We ran DFT-r2SCAN on the Ba-Au-In compound BaAu9In2 (R-3m) and found that its mean interband ε″ (800–2500 nm) is 47.
When V2CrRu3 (Cmmm) is calculated with DFT-r2SCAN, the mean interband ε″ (800–2500 nm) is 52.